First-principles data

Tb2Fe3Si5 in P4/mnc, no. 128 | r2SCAN | cell volume V (40 atoms) 586.0 Å³ | volume per atom 14.65 Å³
Mg4Pt2PdIn in C2/m, no. 12 | HSE06 | volume of the unit cell 270.8 Å³ | number of atoms in the cell 16
NaMgSb in F-43m, no. 216 | PET-OMat-S (machine-learned potential) | unit cell volume 341.9 Å³ | number of atoms in the cell 12
Sr2CoO3Cl in P4/nmm, no. 129 | PBE | unit cell volume 225.3 Å³ | number of atoms in the cell 14
Nb5VIn2 in I4/mmm, no. 139 | PET-OMAD-S (machine-learned potential) | unit cell volume (16 atoms) 285.7 Å³
ScNbPt2Sn2 in Pmn2_1, no. 31 | r2SCAN | unit-cell volume (Z = 2) 249.8 Å³ | volume per atom 20.82 Å³
Na2HgIn2I6 in P-1 | r²SCAN+rVV10 | cell volume V (Z = 1) 494.9 Å³
Lu2TeH4 in R-3m, no. 166 | PBEsol | cell volume (hexagonal axes, 21 atoms) 258.0 Å³ | volume per atom 12.28 Å³
BiSb3As4Te4 in Cm, no. 8 | rev-vdW-DF2 | volume of the unit cell 736.7 Å³ | number of formula units Z 2
cubic KTaO3 | r2SCAN | cell volume V 63.79 Å³ | number of atoms in the cell 5
Ca2AgMg in Amm2, no. 38 | MS-PBEl | unit-cell volume 247.6 Å³ | number of atoms in the cell 8 | volume per atom 30.95 Å³
Cs4K2CuSi2O8 in P42/mnm | r2SCAN | unit cell volume 668.8 Å³ | number of atoms in the cell 34 | volume per atom 19.67 Å³
triclinic CuWO4 in P-1, no. 2 | PBE0 | cell volume 136.3 Å³ | number of atoms in the cell 12
CdTi2Se4 in Fd-3m, no. 227 | r2SCAN | volume of the conventional unit cell (Z = 8) 1331 Å³
calcite-type GaBO3 | r²SCAN+rVV10 | conventional cell volume (hexagonal axes, 30 atoms) 255.2 Å³
GaAlAsP in Cm, no. 8 | r2SCAN | cell volume 517.9 Å³ | number of formula units Z 6 | volume per atom 21.58 Å³
HfZr2Se6 in R-3, no. 148 | HSE06+D3(BJ) | unit cell volume (hexagonal axes) 640.4 Å³ | number of formula units Z 3
HgIn in R-3m, no. 166 | PET-OMat-S (machine-learned potential) | conventional cell volume (hexagonal axes) 161.8 Å³ | number of formula units Z 3 | volume per atom 26.97 Å³
Hf6Ge7Se7 in C2/m, no. 12 | r²SCAN+rVV10 | volume of the unit cell 1512 Å³ | number of formula units Z 4
sinoite (Si2N2O) | GAM | unit cell volume 238.0 Å³ | number of atoms in the cell 20
LiBi2 in I4/mmm, no. 139 | r²SCAN+rVV10 | volume of the conventional unit cell (Z = 2) 154.6 Å³
AgInS2 in Aem2, no. 39 | SevenNet-l3i5 (machine-learned potential) | unit-cell volume (Z = 8) 816.2 Å³
Ta2W3Ge2Si8 in Fmm2, no. 42 | r2SCAN | cell volume V (60 atoms) 848.9 Å³
Ni2SnTe3 in P-3m1 | r²SCAN+rVV10 | unit cell volume (12 atoms) 268.0 Å³
La2NiZnP4 in I-42d, no. 122 | r2SCAN | conventional cell volume 619.5 Å³ | number of atoms in the cell 32
CoPt7Si2 in I4/mmm | MACE-MPA-0 (machine-learned potential) | cell volume (Z = 2) 306.3 Å³
Hf2MoIn in P4/mmm, no. 123 | r2SCAN | conventional cell volume 79.80 Å³ | number of formula units Z 1
V3PtC in Pm-3m, no. 221 | r2SCAN | cell volume V 62.25 Å³ | number of formula units Z 1
NdCu2Ge2 in I4/mmm, no. 139 | rMS-RPBEl | cell volume (10 atoms) 174.1 Å³ | volume per atom 17.41 Å³
TiGa3 in Pm-3m, no. 221 | SCAN | unit cell volume (Z = 1) 60.84 Å³
ZrAuZn2 in P4/mmm, no. 123 | HSE06 | cell volume V (4 atoms) 70.28 Å³
PdPt5 in P-6m2, no. 187 | PBE | unit cell volume 93.91 Å³ | number of atoms in the cell 6 | volume per atom 15.65 Å³